Simulation summary

Within r2SCAN meta-GGA, Ti2Nb3N5 (space group C2/m) is found to have a cell volume of 204.9 Å³ and a number of atoms in the cell of 20.

double perovskite Ba2YBiO6 (space group Fm-3m) was studied in r2SCANh, where its unit cell volume equals 631.2 Å³, its number of formula units Z equals 4 and its volume per atom equals 15.78 Å³.

Within r2SCAN meta-GGA, LaLuAl2O6 (space group R32) is found to have a cell volume (hexagonal axes, Z = 3) of 313.2 Å³.

La6GaAl2 (space group Immm) was studied in r2SCAN meta-GGA, where its conventional cell volume equals 1154 Å³, its number of formula units Z equals 4 and its volume per atom equals 32.06 Å³.

GaIn4AsSb4 (space group R3m) was studied in r2SCAN meta-GGA, where its cell volume (hexagonal axes) equals 983.3 Å³ and its number of formula units Z equals 3.

Sc2In2YN5 (space group R3m) was studied in DFT (PBEsol), where its unit cell volume (hexagonal axes, Z = 3) equals 369.7 Å³.

Within r2SCAN meta-GGA, Ca2Mg(BO3)2 (space group R-3m) is found to have a volume of the conventional unit cell (hexagonal axes, 33 atoms) of 347.8 Å³.

Within r2SCAN+D4, Lu2SbS3I3 (space group P21/m) is found to have a unit cell volume of 601.9 Å³ and a number of formula units Z of 2.

TaSe5 (space group Cmcm) was studied in r2SCAN+rVV10, where its volume of the conventional unit cell equals 595.9 Å³ and its number of formula units Z equals 4.

K3Au5Si2 (space group P-3m1) was studied in r2SCAN meta-GGA, where its volume of the unit cell (Z = 2) equals 515.2 Å³ and its volume per atom equals 25.76 Å³.

Rb2Ge2Se5 (space group C2/c) was studied in r2SCAN+rVV10, where its conventional cell volume (72 atoms) equals 2312 Å³.

TiSn3S4Te4 (space group C2) was studied in PET-MAD-S 1.6 (machine-learned potential), where its unit cell volume equals 663.8 Å³ and its number of atoms in the cell equals 24.

Cu3MgCdIn3Si4S16 (space group P-4) was studied in r2SCAN meta-GGA, where its unit cell volume equals 625.0 Å³ and its number of formula units Z equals 1.

AlB2-type manganese diboride was studied in TPSS (remark: not the ground state), where its cell volume V (3 atoms) equals 22.27 Å³.

Within r2SCAN meta-GGA, scandium orthotantalate (ScTaO4) (space group I4_1md) is found to have a volume of the unit cell of 286.6 Å³ and a number of formula units Z of 4.

HgBe4Se4Te (space group Imm2) was studied in DFT (PBEsol), where its unit cell volume (Z = 2) equals 398.8 Å³.

Within r2SCAN+U, Cu2Zn3(AsO4)3 (space group C2/c) is found to have a unit-cell volume (Z = 4) of 956.8 Å³ and a volume per atom of 11.96 Å³.

TaNbRu2 (space group P4/mmm) was studied in DFT (PBEsol), where its volume of the conventional unit cell equals 62.16 Å³ and its number of formula units Z equals 1.

Within DFT (PBEsol), Zr5Nb (space group Pmm2) is found to have a unit cell volume (6 atoms) of 128.5 Å³.

Sc2MoAlGa2 (space group C2/m) was studied in PET-OMAD-S (machine-learned potential), where its cell volume (12 atoms) equals 206.9 Å³.

Within r2SCAN meta-GGA, MgScAu2 (space group P6_3/mmc) is found to have a unit cell volume (8 atoms) of 153.8 Å³ and a volume per atom of 19.23 Å³.

Within r2SCAN+rVV10, C26H24N2O10S2Zn (space group P-1) is found to have a conventional cell volume of 617.5 Å³ and a number of formula units Z of 1.

Mo2RuNi (space group P4/mmm) was studied in PET-OMAD-S (machine-learned potential), where its conventional cell volume equals 54.16 Å³ and its number of formula units Z equals 1.

Ca2LaIr (space group Pnma) was studied in r2SCAN meta-GGA, where its unit-cell volume (Z = 4) equals 492.5 Å³ and its volume per atom equals 30.78 Å³.